First-principles data

With MACE-MPA-0 (machine-learned potential), we obtain for barium titanate (space group Amm2) a volume of the conventional unit cell of 134.9 Å³ and a number of formula units Z of 2.

With r2SCAN+rVV10, we obtain for AcHgBi₂ (space group P4/nmm) a unit cell volume of 247.8 Å³ and a number of atoms in the cell of 8.

Calculations on TlRa₂PaO₆ (space group P6₃mc) with r2SCAN yield a cell volume V (Z = 2) of 368.2 Å³.

Calculations on HfTaAsP (space group P6₃mc) with PBEsol yield a cell volume (Z = 2) of 139.1 Å³ and a volume per atom of 17.39 Å³.

With r2SCAN+rVV10, we obtain for TiSbTe₂ (space group P-3m1) a unit cell volume (Z = 2) of 231.2 Å³ and a volume per atom of 28.90 Å³.

With r2SCAN, we obtain for InTa₃Se₆ (space group P-62m) a conventional cell volume of 259.7 Å³, a number of formula units Z of 1 and a volume per atom of 25.97 Å³.

Calculations on PdAgAuBi (space group F-43m) with r2SCAN yield a unit cell volume of 309.9 Å³, a number of formula units Z of 4 and a volume per atom of 19.37 Å³.

Calculations on LaYMo₂N₆ (space group Pc) with r2SCAN yield a conventional cell volume (20 atoms) of 254.0 Å³ and a volume per atom of 12.70 Å³.

With BEEF-vdW, we obtain for Ti₆Ga₂C (space group P4/mmm) a volume of the unit cell of 137.6 Å³, a number of atoms in the cell of 9 and a volume per atom of 15.28 Å³.

With r2SCAN, we obtain for Ce4TiO4S4 (space group C2/m) a cell volume of 514.5 Å³ and a number of atoms in the cell of 26.

Calculations on 2H-gold with PBEsol yield a volume of the conventional unit cell (2 atoms) of 34.04 Å³ and a volume per atom of 17.02 Å³.

Calculations on KZn₄As₃ (space group P4/mmm) with LDA yield a unit cell volume (Z = 1) of 162.9 Å³.

With PBE, we obtain for L10 platinum manganese (remark: doubtful: the run may have ended in a false, metastable or unconverged electronic or spin state) a volume of the unit cell of 29.79 Å³, a number of atoms in the cell of 2 and a volume per atom of 14.89 Å³.

Calculations on Lu₂PdO₄ (space group P2₁/c) with r2SCAN yield a unit cell volume (Z = 2) of 185.2 Å³.

Calculations on Y₃Ag₂Ir (space group P-3m1) with PBEsol yield a unit-cell volume of 129.0 Å³ and a number of atoms in the cell of 6.

With optB88-vdW, we obtain for LiMg₂NTe (space group P4/mmm) a conventional cell volume (Z = 1) of 82.24 Å³.